crystal; space group; functional; result
rubidium tetrabromoaurate; P21/c; PBEsol; "unit cell volume 398.0 Å³; number of atoms in the cell 12"
ZrNiCu2Be2; Cmmm; r2SCAN; conventional cell volume (Z = 2) 143.6 Å³
NaC2O2; P21/c; r2SCAN; conventional cell volume (Z = 4) 242.2 Å³
YGaN2; Pmc21; HSE06; "unit cell volume (Z = 2) 115.0 Å³; volume per atom 14.37 Å³"
HfWI7; Cm; r2SCAN+rVV10; conventional cell volume (Z = 4) 1344 Å³
KSrSmBr6; P-31c; r2SCAN+rVV10; "unit cell volume (Z = 2) 675.7 Å³; volume per atom 37.54 Å³"
Pb3Sc4O9; R-3; PBEsol; "unit cell volume (hexagonal axes) 655.1 Å³; number of atoms in the cell 48"
gray tin (tin); -; LDA; "unit cell volume 269.7 Å³; number of atoms in the cell 8; volume per atom 33.72 Å³"
MgZn2S3; Imm2; r2SCAN+D3(BJ)-ATM; volume of the conventional unit cell (12 atoms) 244.1 Å³
CaCuSeF; P4/nmm; r2SCAN; unit cell volume (8 atoms) 130.6 Å³
Zr2BeSiS; P-6m2; r2SCAN; unit cell volume (Z = 1) 80.35 Å³
B1 silver(I) chloride; -; PBE; volume of the unit cell (Z = 4) 176.7 Å³
diindium tritelluride; Imm2; RPBE; cell volume (10 atoms) 419.5 Å³
beta-mercuric sulfide; -; N12-SX; "conventional cell volume (8 atoms) 207.4 Å³; volume per atom 25.92 Å³"
Ti3GaAlC2; R3m; r2SCAN; unit cell volume (hexagonal axes, Z = 3) 273.6 Å³
Pt4Si5Ge3; P-43m; rMS-RPBEl; "unit-cell volume 200.7 Å³; number of atoms in the cell 12; volume per atom 16.72 Å³"
La3SnO2; I4/mmm; r2SCAN+rVV10; unit-cell volume (Z = 2) 281.6 Å³
ZrAgNi4; F-43m; vdW-DF3-opt2; "conventional cell volume 311.9 Å³; number of formula units Z 4; volume per atom 13.00 Å³"
Y5Ga; P4/mmm; vdW-DF3-opt1; "unit cell volume (Z = 1) 168.2 Å³; volume per atom 28.03 Å³"
NaHfS2; R-3m; PET-MAD-S 1.6 (machine-learned potential); unit cell volume (hexagonal axes, Z = 3) 231.5 Å³
Sb3Te; Cmcm; r2SCAN+rVV10; "unit-cell volume 489.9 Å³; number of atoms in the cell 16"
cadmium orthogermanate; I4/mmm; MACE-MPA-0 (machine-learned potential); "cell volume 167.7 Å³; number of atoms in the cell 14; volume per atom 11.98 Å³"
yttrium fluoroselenide; P21/m; r2SCANh; "unit cell volume 514.6 Å³; number of atoms in the cell 24"
lanarkite-type dilead molybdate; -; r2SCAN+U; "cell volume 559.7 Å³; number of formula units Z 4; volume per atom 17.49 Å³"